First-principles data

Compound; Symmetry; System; expt.; Theory; Remark; Result
triiron boride; Cmcm; -; Fe3B (phase not stated): saturation magnetisation = 1.6 T (298 K); r2SCAN + spin-orbit coupling; -; spin magnetization μ₀M 2.13 T
Cu3NbO4; I-42m; (110) surface, ending in half a plane of Cu over O; -; DFT-r2SCAN; -; outward relaxation of surface Cu atoms relative to the slab center -0.42 Å
Re2WTi; R-3m; -; -; DFT-PBEsol; -; bulk elastic modulus 302 GPa
Mg2BaF7; Cmmm; -; -; r2SCAN shifted to the HSE06 gap; -; "calculated optical absorption onset relative to Eg 0.02 eV; energy at which direct absorption first reaches 10 per micrometre 1.93 eV; direct contribution to the absorption coefficient at 589 nm 15 per μm; ideal solar cell efficiency η (thickness L = 0.5 μm, direct absorption) 25.7 %"
amorphous Ta0.7Si0.2Ti0.1O2.35; -; -; -; DFT-r2SCAN; a learned potential made the glass; low-frequency dielectric constant 14.266
MgIrAl; P-62m; -; -; DFT-r2SCAN; -; "Ir 5d PDOS per atom integrated over occupied states 8.5; occupied Ir 5d band center relative to the Fermi level -2.60 eV; Al 3p PDOS per atom integrated over occupied states 2.3; occupied Al 3p band center relative to the Fermi level -3.94 eV"
Ba3ZnO4; R-3c; -; -; r2SCAN+rVV10; -; "ρ_calc 6.12 g/cc; energy above the lowest-energy combination of other phases 29 meV atom⁻¹; energy of cohesion 5.04 eV per atom"
CaUO3; Pmma; -; -; r2SCAN+U; -; volume per atom 16 Å^3/atom
IrSi on Ge(001); -; -; -; r2SCAN with HSE06 band edges; -; "Schottky barrier to the conduction band 0.59 eV; Schottky barrier to the valence band 0.06 eV"
EuCm3V4O16; C222; -; -; DFT-r2SCAN; -; volume per atom 14 Å^3/atom
InAu2; Fd-3m; -; -; DFT-r2SCAN; -; lowest Γ-point phonon frequency excluding acoustic modes (imaginary reported as negative) -57.79 cm^-1
OsLiCl6; R-3; -; -; LC-ωPBE; -; largest atomic spin magnetic moment 2.380 μ_B
SrBa2F6; Immm; mobile holes (h⁺); -; r2SCAN + spin-orbit coupling; The holes are so heavy that they may hop rather than move in bands, which the calculation assumes; "Seebeck coefficient at 900 K and a carrier concentration of 1e+18 cm⁻³ 919 uV/K; Seebeck coefficient at 900 K and a carrier concentration of 1e+19 cm⁻³ 721 uV/K; Seebeck coefficient at 900 K and a carrier concentration of 1e+20 cm⁻³ 523 uV/K; Seebeck coefficient at 900 K and a carrier concentration of 1e+21 cm⁻³ 325 uV/K"
Zr4BN3; Pm-3m; -; -; DFT-r2SCAN; -; "r2SCAN Fermi-surface spread of the superconducting gap Δk, including any spin-orbit correction 59 %; London magnetic penetration depth of the defect-free crystal (r2SCAN plus any SOC correction) 46 nm; ξ0 (clean limit, r2SCAN + any SOC correction) 120 nm; λ × mean-squared phonon energy from r2SCAN (SOC correction included, if any) 1058 meV²; r2SCAN logarithmically averaged phonon energy ħω_log, with the spin-orbit coupling correction if any 31.6 meV"
Zn2Mg2LiNa3F12; I41/acd; -; -; DFT-r2SCAN; -; "ρ_calc 3.30 g/cc; energy of cohesion 4.19 eV per atom"
Zn3HgSTe3; P3m1; (10-10) in-plane biaxial strain of +0.8%; -; DFT-PBEsol; -; lowest Γ-point phonon frequency excluding acoustic modes (imaginary reported as negative) 22.37 cm^-1